DFT results

| Formula | Space group | Case | Functional | Remark | Result |
|---|---|---|---|---|---|
| CaCuSi3 | I4mm | - | optB86b-vdW | - | V/N 17 Å^3/atom |
| EuMnBi2 | I4/mmm, no. 139 | - | r2SCAN+rVV10 | - | formation enthalpy -0.6 eV per atom |
| Li3PuTi2Se6 | C2/m, no. 12 | - | DFT-HSE06 | - | computed minimum direct energy gap 0.98 eV |
| Lu3ScN2O3 | Cm | - | DFT-r2SCAN | - | direction-averaged optical dielectric constant 5.071; n_∞ (orientational average) 2.252 |
| Cu4AlSi | P21/m, no. 11 | (0 1 0) surface | DFT-r2SCAN | - | surface formation energy 1.0 J/m² |
| CaNb4O6 | P4/mmm | - | r2SCAN, intrinsic part, bands filled at 300 K | - | r²SCAN intrinsic SHC for a spin current polarized along its flow direction 0 ħ/e S/cm; spin-Hall conductivity (SHC) at the r²SCAN level -44 ħ/e S/cm |
| P63/mmc Mg(0001) on P63/mmc MnTe(0001) | - | - | r2SCAN+rVV10 | - | minimum atom–atom distance between film and substrate 2.79 Å; interfacial dipole -1.06 eV |
| Ca2MgMoN4 | Pmn21 | electrons | r2SCAN + spin-orbit coupling | - | Seebeck coefficient at 600 K and a carrier concentration of 1e+18 cm⁻³ -719 uV/K; Seebeck coefficient at 600 K and a carrier concentration of 1e+19 cm⁻³ -520 uV/K; Seebeck coefficient at 600 K and a carrier concentration of 1e+20 cm⁻³ -323 uV/K; Seebeck coefficient at 600 K and a carrier concentration of 1e+21 cm⁻³ -136 uV/K |
| Ag2CdTiS4 | I-42m, no. 121 | - | DFT-HSE06 | - | computed minimum direct energy gap 2.27 eV; computed band gap with SOC 1.78 eV |
| Ni3RhSe4 | P-43m, no. 215 | - | DFT-r2SCAN | - | distance between the nearest nickel and selenium atoms 2.34 Å; distance between the nearest rhodium and selenium atoms 2.44 Å |
| Ba6RhAu2 | Pnnm, no. 58 | - | DFT-r2SCAN | - | DOS at the Fermi level (SOC included) 0.59 per eV per atom |
| KScTe2 | R-3m, no. 166 | - | r2SCAN+rVV10 | - | computed E_gap 1.1 eV |
| CsBiHgCl6 | P312 | - | r2SCAN+rVV10 | - | V/N 35 Å^3/atom |
| Ba2MgF6 | P-3m1 | O substituting for F, 1 in 18 | LC-ωPBE | doubtful | computed largest spacing between adjacent energy levels near the Fermi level 10.08 eV |
| LaRhIrAs2 | P4/nmm, no. 129 | - | DFT-r2SCAN | metallic, and in good metals electrons carry most of the heat | K/G 2.57; longitudinal wave velocity 4.72 km s⁻¹; transverse sound velocity 2.39 km s⁻¹; mean sound velocity v_m 2.68 km s⁻¹; Debye temperature 300 K; minimum lattice thermal conductivity 0.75 W m⁻¹ K⁻¹ |
| La2CoSi | R3m, no. 160 | (11-20) surface, d_slab = 6.1 Å | DFT-PBEsol | - | electronic DOS in a window of about ±0.2 eV centered on the Fermi energy 1.091 states/eV per atom |